DFT results

crystal & method & net magnetic moment [μB per atom] \\
\hline
perovskite CaTcO$_3$ & r2SCAN meta-GGA & 0.00 \\